Q: What does DFT-r2SCAN give for AgMg2InS4 (I-42m) (remark: signs depend on the cell's orientation)?
A: The ionic Pockels coefficient r63 is 1.06 pm/V and the ionic Pockels coefficient r41 is 0.53 pm/V.

Task: estimate the SevenNet-l3i5 (machine-learned potential) result for monoclinic Co7Ga3 (No. 12).
Answer: atomic volume 11.7 Å³ per atom